Calculated properties

## B19 MoIr
r2SCAN results
electron–phonon coupling constant λ: 0.54
proportion of the total e-ph coupling strength λ carried by the three lowest-lying branches: 24 %
superconducting critical temperature T_c: 2.2 K
superconducting Tc from anisotropic theory: 2.9 K
McMillan T_c: 2.4 K
Allen-Dynes superconducting critical temperature: 2.4 K
measured: superconducting temperature 8.8 K (atomically ordered)

## β-Al0.25In0.25Ga1.5O3/β-Al0.75In0.5Ga0.75O3 heterostructure, strained to β-Ga2O3 (010)
a dielectric-dependent hybrid+SOC results
CBM of the second layer relative to the first layer: -0.035 eV
computed bandgap of the first layer: 5.016 eV
computed bandgap of the second layer: 4.960 eV

## TlPdIO6 (P312)
r2SCAN results
conduction-band effective mass parallel to the ab plane: 1.2 m₀
electron effective mass along [001]: 2.7 m₀

## niobium monosulfide (Pnma)
r2SCAN results
mean atoms-in-molecules (AIM) basin volume for Nb: 13.7 Å^3
mean atoms-in-molecules (AIM) basin volume for S: 18.4 Å^3

## BaYbSi4N7 (P63mc)
r2SCAN results
valence-band effective DOS at 300 K: 2.3e+20 per cm³
separation of the two highest valence bands in the VBM spin channel: 0.18 eV
absolute energy difference between the majority- and minority-spin VBMs: 0.03 eV

## Hf6VIr5 (Cmmm)
r2SCAN results
computed band gap: 0.0 eV

## Zn4Te3Se (P-43m), Li on Zn's site, in the growth that favours it most
r²SCAN+rVV10 with HSE06 band edges results
defect formation energy at the valence band maximum (q = 0): 0.97 eV
defect formation energy at the valence band maximum (q = -1): 1.05 eV

## Ca2ZrN2 (R-3m)
r²SCAN+rVV10 results
exfoliation energy per unit area: 104.5 meV/Å^2

## PtAu3 (C2/m)
r2SCAN results
imaginary part of the dielectric constant due to interband transitions at 0.5 eV: 23
imaginary part of the dielectric constant due to interband transitions at 0.75 eV: 19
imaginary part of the dielectric constant due to interband transitions at 1 eV: 26
imaginary part of the dielectric constant due to interband transitions at 1.25 eV: 24
imaginary part of the dielectric constant due to interband transitions at 1.5 eV: 20
imaginary part of the dielectric constant due to interband transitions at 2 eV: 15

## Nb3VS6 (P6_322)
r2SCAN results
root-mean-square displacement of niobium along the c axis at 298 K: 0.059 Å
Nb RMS displacement ⊥ c at 298 K: 0.056 Å
root-mean-square displacement of vanadium along the c axis at 298 K: 0.060 Å
V RMS displacement ⊥ c at 298 K: 0.069 Å
root-mean-square displacement of sulfur along the c axis at 298 K: 0.068 Å
S RMS displacement ⊥ c at 298 K: 0.067 Å

## GaAlO3 (Pna2_1), gallium vacancy (V_Ga), site 4a at 0.18 0.84 0.19
HSE06 results
(1−/2−) defect level above the top of the valence band: 1.66 eV
(1−/2−) defect level below the bottom of the conduction band: 3.63 eV
(2−/3−) defect level above the top of the valence band: 2.43 eV
(2−/3−) defect level below the bottom of the conduction band: 2.85 eV

## CaAu4Sn5 (Immm)
r2SCAN results
average volume per atom: 26 A^3/atom